* ordered VI0.5Br1.5 (C2/m, #12): r²SCAN+U+rVV10 shifted to the HSE06 gap index of refraction for 589 nm light polarized perpendicular to the bc-plane 2.01, refractive index along the c axis at 589 nm 2.07, refractive index nb at 589 nm 2.08
* WV3Ta2 (R-3m, #166): HISS+SOC density of states N(E) averaged over approximately EF ± 0.4 eV 0.397 states/eV per atom
* Sc3Ru2Co, (110) film, about 9 Å thick ({110} on the underlying cubic axes), with Mg for the outermost Co: PBEsol WF 4.08 eV
* zircon gadolinium vanadate, point defect Br_O, 1/24 substitution: HSE06 (remark: doubtful: it includes the strain energy of another functional's geometry) ΔE_sub 4.00 eV
* Fm-3m magnesium sulfide (100)/P-6m2 indium monoselenide (0001) interface: r²SCAN+rVV10 with HSE06 band edges valence band offset Ev(MgS) − Ev(InSe) -0.35 eV, conduction band offset Ec(MgS) − Ec(InSe) 2.38 eV
* CaNi3AlB (P6/mmm): r2SCAN density of states at the Fermi level 0.41 per eV per atom
* ZnBeSe2 (Cm): r2SCAN bulk-to-shear modulus ratio 1.81, P-wave velocity VP 5.05 km s⁻¹, shear sound velocity 2.85 km s⁻¹, average speed of sound 3.17 km s⁻¹, T_Debye 348 K, glass limit of κ_lat 0.81 W/mK
* GdFe4Al8 (I4/mmm): r2SCAN V/N 14.7 Å3/atom
* Zr2CSn (R-3m, #166): PBEsol (remark: without LO-TO splitting) highest-frequency Γ mode without LO–TO splitting 576 cm^-1
* Pd2CoTi2Si4 (P-3m1, #164): r²SCAN+rVV10 V/N 15.3 Å3/atom
* lead manganite (PbMnO3) (P63mc, #186): r²SCAN+U V/N 12.2 Å3/atom
* ZnGe14Si17 (Pm, #6): r2SCAN plasma frequency ωp 1.56 eV, √⟨v_F²⟩ 3.92 ×10⁵ m/s, λ × ρ0 86.6 ×10⁻¹⁶ Ω m², minimum unscreened plasma frequency 0.45 eV, maximum Drude plasma frequency 2.26 eV, product of bulk resistivity and mean free path (ρ0λ) along the optimal axis 45.9 ×10⁻¹⁶ Ω m²
* MnCrP2 (Pmc21, #26): r2SCAN principal component of the electric field gradient at the chromium site -2.11 ×10²¹ V/m², quadrupole asymmetry parameter for chromium 0.72, unsigned quadrupole coupling constant (QCC) of Cr 7.64 MHz, highest ν_NQR(Cr) 4.14 MHz, principal component of the electric field gradient at the manganese site -3.10 ×10²¹ V/m², quadrupole asymmetry parameter for manganese 0.75
* Al2CuAgTe4 (I-42m, #121), point defect Si_Al, growth conditions giving the lowest defect formation energy: r²SCAN+rVV10 with HSE06 band edges formation energy E_f of the defect with charge +1 for a Fermi level at the top of the valence band 0.20 eV, formation energy E_f of the defect with charge 0 for a Fermi level at the top of the valence band 1.09 eV, formation energy E_f of the defect with charge -1 for a Fermi level at the top of the valence band 2.24 eV
* In2Y4O (P21/m, #11), (010) facet: r²SCAN+rVV10 surface energy γ 1.23 J m-2
* Y2Pd4ZnGe3 (P-4m2): r2SCAN interband imaginary permittivity ε″ at 3 eV 7.6, interband imaginary permittivity ε″ at 5 eV 6.7
* Bi2Pd3Sr2 (C2/m, #12): r²SCAN+rVV10 unsigned quadrupole coupling constant (QCC) of Bi 444 MHz, highest ν_NQR(Bi) 71.7 MHz
* Hf2GeAs (R-3m): r2SCAN As 4s electron count per atom (filled states) 1.5, band center ε_4s − EF of occupied As states -12.24 eV, As 4p electron count per atom (filled states) 3.8, band center ε_4p − EF of occupied As states -4.22 eV
* BaCmSi4N7 (P63mc, #186): r2SCAN energy above the ground-state hull 36 meV per atom, cohesive energy Ec 5.84 eV/atom, density 6.11 g/cm^3, total magnetic moment 0.00 μB per formula unit, DFT+SOC formation energy -1.378 eV/atom
* W2BaO6 (C2/m, #12): r²SCAN+U bulk modulus K 91 GPa
* Fm-3m calcium fluoride (111)/R-3c calcium carbonate (0001) stack: r²SCAN+rVV10 separation work 0.721 J m-2, minimum distance across the interface d_min 2.23 angstrom, interfacial dipole shift -0.0621 eV
* Ce2NaKBr8 (P2/m, #10): r²SCAN+U m*_DOS (electrons) 22 m_0, effective conduction band density of states (300 K) 2.5e+21 cm^-3, energy separation to the next conduction band of the same spin 0.01 eV, DOS effective mass m*_DOS (holes) 30 m_0, Nv at room temperature 4.2e+21 cm^-3, VB1–VB2 splitting in the spin channel of the VBM 1.12 eV
* tin (100)/tungsten carbide-structured tantalum nitride (10−10): r²SCAN+rVV10 ideal work of separation (W_sep) 0.96 J m-2, Wad (capped at 2γ_metal) 0.96 J m-2, contact angle 52 degrees, equilibrium interface separation deq 2.36 angstrom
* InTiGa2 (P4/mmm): PBEsol lowest zone-center optical phonon frequency (negative if imaginary) 109.2 cm^-1